First-principles data

| crystal | space group | theory | hole-band spin splitting [meV] | linear spin-splitting coefficient for holes [eV Å] | spin-splitting energy ΔE (CB) [meV] | conduction band spin splitting parameter α_c [eV Å] |
|---|---|---|---|---|---|---|
| CdAt | P-3m1 | r2SCAN + spin-orbit coupling | 0.00 | 0.00 | 0.00 | 0.00 |
| SnZrO4 | #65 | r2SCAN + spin-orbit coupling | 0.00 | 0.00 | 0.00 | 0.00 |
| PH4Br | P4/nmm | r2SCAN + spin-orbit coupling | 0.00 | 0.00 | 0.00 | 0.00 |
| SnBiAgTe3 | #11 | r2SCAN + spin-orbit coupling | 0.00 | 0.00 | 0.00 | 0.00 |